ZnPbRb$_2$F$_6$ (space group Fm-3m, #225) was studied in r2SCAN, where its average electron effective mass equals 0.79 mₑ.